Computed values

| Compound | Space group | Method | Volume [Å³ per atom] |
|---|---|---|---|
| ZrTiSi2O8 | I-4, No. 82 | PBE | 10 |